Ba2ZnF6 in P-3m1 was studied in r2SCAN+D4, where its cell volume V equals 129.6 Å³, its number of atoms in the cell equals 9 and its volume per atom equals 14.39 Å³. Within PET-OMat-S (machine-learned potential), ScAg4 in I4/m is found to have a cell volume V of 182.2 Å³, a number of atoms in the cell of 10 and a volume per atom of 18.22 Å³. Within BEEF-vdW, α-PbAlO(BO3) is found to have a cell volume V of 338.0 Å³ and a number of atoms in the cell of 28. Y2AuPb in P21/m was studied in r²SCAN, where its cell volume V (Z = 2) equals 213.0 Å³. ordered Hf0.5Ti0.5N in I41/amd was studied in r²SCAN, where its cell volume V (16 atoms) equals 170.6 Å³. LiNiBO3 in C2/c was studied in r2SCAN+U, where its cell volume V (48 atoms) equals 447.8 Å³ and its volume per atom equals 9.330 Å³. Within SevenNet-0 (machine-learned potential), Ga3SeS in P2/m (remark: doubtful: it relaxed to a cell whose proportions differ from the given one's by over 8%) is found to have a cell volume V of 222.2 Å³ and a number of atoms in the cell of 10. Cs2LaBiTe4 in R-3m was studied in HSE06+D3, where its cell volume V (hexagonal axes) equals 946.6 Å³ and its number of atoms in the cell equals 24. NiTi7O16 in P21/m was studied in r²SCAN, where its cell volume V (48 atoms) equals 536.6 Å³. HfTiZr2Co2Si4 in C222 was studied in HSE06, where its cell volume V equals 324.8 Å³ and its number of atoms in the cell equals 20. Within MACE-MPA-0 (machine-learned potential), ordered NaCl0.5I0.5 in R-3m is found to have a cell volume V (hexagonal axes) of 348.2 Å³ and a number of atoms in the cell of 12. Within PET-OMat-S (machine-learned potential), HgZnSeTe in Pmn21 is found to have a cell volume V of 237.8 Å³ and a number of formula units Z of 2.